First-principles data

compound	space group	system	experimental value	functional	result
Fr2ThF6	P-62m, No. 189	-	-	DFT (r2SCAN)	me* (∥ ab) 0.92 m₀; electron effective mass along the c axis 0.48 m₀
Na2PdO2	Immm, No. 71	F replacing O, at the allowed chemical potentials that minimize its formation energy	-	r²SCAN with HSE06 band edges	E_f(q = +1, EF = E_VBM) 0.83 eV; E_f(q = 0, EF = E_VBM) 2.27 eV; E_f(q = -1, EF = E_VBM) 4.39 eV
LaBN2	P-1, No. 2	-	-	DFT (r2SCAN)	shear modulus G 60.3 GPa; E-modulus 156 GPa; Poisson coefficient 0.30; theoretical density 5.78 g/cm³; bulk modulus (K) 119 GPa; Ranganathan–Ostoja-Starzewski anisotropy index 0.89
MnPt5Zn6	Cmmm, No. 65	-	-	DFT (r2SCAN)	d ln μ/d ln V of the magnetic moment μ 0.46; bulk modulus (K) 173 GPa
La3Al2RhO9	P-3m1	-	-	DFT (r2SCAN)	second-order elastic constant C11 332 GPa; second-order elastic constant C12 149 GPa; second-order elastic constant C13 138 GPa; second-order elastic constant C33 343 GPa; second-order elastic constant C44 119 GPa; second-order elastic constant C14 -4.9 GPa
Sc3AuZn2	P-3m1	-	-	DFT (r2SCAN)	avg. Bader vol. (Sc) 11.8 Å3; avg. Bader vol. (Au) 30.9 Å3; avg. Bader vol. (Zn) 23.2 Å3
SnCuS2	Pmna, No. 53	-	-	hybrid DFT (HSE06)	computed Eg 0.0 eV
Ce4AmO9	Imm2	-	-	r²SCAN+U	Ce 5d PDOS per atom integrated over occupied states 1.3; Ce 5d-band center vs. EF (occupied states) -4.65 eV; Ce 4f PDOS per atom integrated over occupied states 0.9; Ce 4f-band center vs. EF (occupied states) -2.36 eV; Am 6d PDOS per atom integrated over occupied states 1.2; Am 6d-band center vs. EF (occupied states) -4.37 eV
powellite (calcium molybdate)	-	-	bulk modulus = 83 GPa	B3LYP	incompressibility 75 GPa
Cd(OH)2 (cadmium(II) hydroxide)	P-3m1, No. 164	-	-	r²SCAN and r²SCAN+rVV10	highest longitudinal-optic (LO) polar mode frequency 3776 cm-1
K3Mg2PuCl9	P-3m1, No. 164	-	-	r²SCAN+U	K 3p PDOS per atom integrated over occupied states 5.9; centre of gravity of the occupied K 3p states with respect to the top of the valence band -16.51 eV; Pu 6d PDOS per atom integrated over occupied states 1.0; centre of gravity of the occupied Pu 6d states with respect to the top of the valence band -6.24 eV; Pu 5f PDOS per atom integrated over occupied states 6.0; centre of gravity of the occupied Pu 5f states with respect to the top of the valence band -0.39 eV
AlCl3 (aluminum trichloride)	C2/m, No. 12	n-type carriers	-	r²SCAN+SOC	maximum power factor per unit relaxation time (PF/τ) at 300 K 9.7 ×10¹⁰ W/(m K² s); maximum power factor per unit relaxation time (PF/τ) at 600 K 24 ×10¹⁰ W/(m K² s); maximum power factor per unit relaxation time (PF/τ) at 900 K 32 ×10¹⁰ W/(m K² s)
x-Ca2SiO4	P21/c	at 300 K	-	DFT (r2SCAN)	single-grain lattice thermal conductivity κl (a axis, 100 nm grain) 1.3 W m⁻¹ K⁻¹; lattice contribution to the thermal conductivity along b within one grain of size 100 nm 1.2 W m⁻¹ K⁻¹; single-grain lattice thermal conductivity κl (c axis, 100 nm grain) 1.2 W m⁻¹ K⁻¹
SrCo2Al9	P6/mmm, No. 191	-	-	DFT (r2SCAN)	Δa/a (%) per 1% ΔV/V 0.33; percent change in lattice parameter c per 1% change in volume 0.34
La3BCCl3	P21/m	(001) surface, ending in LaCl over Cl	-	DFT (r2SCAN)	outward displacement of the outermost La atoms relative to the slab centre -0.14 Å; outward displacement of the outermost Cl atoms relative to the slab centre 0.02 Å
ZnInGaTe4	I-4, No. 82	p-type carriers	-	r²SCAN+SOC	peak τ-scaled power factor σS²/τ at 300 K under the constraint abs(S) ≥ 100 μV K⁻¹ 6.2 ×10¹⁰ W/(m K² s)